Computed values

According to DFT-PBE, LiLaRu2O6 (lithium lanthanum ruthenium oxide) [P4/mmm, #123] has a volume of the conventional unit cell (10 atoms) of 121.0 Å³.
At the r2SCAN+rVV10 level, Cs4RbTh10Ga24 intermetallic [Pmm2, #25] shows a unit cell volume of 1127 Å³ and a number of atoms in the cell of 39.
According to r2SCAN0, MnIrSn [F-43m] has a cell volume V of 233.2 Å³ and a number of formula units Z of 4.
According to DFT-r2SCAN, CsCuZnSe2 (cesium copper zinc selenide) [Cmme, #67] has a unit cell volume of 553.5 Å³ and a number of formula units Z of 4.
At the PET-MAD-S 1.6 (machine-learned potential) level, ZrRuSi (zirconium ruthenium silicide) [P-62m, #189] shows a unit-cell volume (Z = 3) of 142.6 Å³.
According to r2SCAN+U, Cs2TlCoF6 (cesium thallium cobalt fluoride) [Fm-3m, #225] has a volume of the conventional unit cell (Z = 4) of 769.6 Å³.
At the r2SCAN+rVV10 level, CsZnAs (cesium zinc arsenide) [P6_3/mmc, #194] shows a cell volume (Z = 4) of 360.1 Å³.
According to DFT-PBEsol, Al3Ga2N4P [I-4m2, #119] has a conventional cell volume (Z = 2) of 244.3 Å³ and a volume per atom of 12.22 Å³.
At the DFT-PBE level, Ta2MoGa intermetallic [Fm-3m, #225] shows a conventional cell volume of 268.9 Å³ and a number of formula units Z of 4.
According to DFT-r2SCAN, TiTaNbIr9 intermetallic [P4mm, #99] has a cell volume (Z = 1) of 176.5 Å³.
At the DFT-HSE06 level, RuCo6Ag3 intermetallic [P3m1, #156] (remark: doubtful) shows a unit cell volume (Z = 1) of 143.6 Å³.
At the DFT-PBEsol level, ordered Ge0.25Si0.75 [R3m, #160] shows a cell volume V (hexagonal axes, 24 atoms) of 495.3 Å³.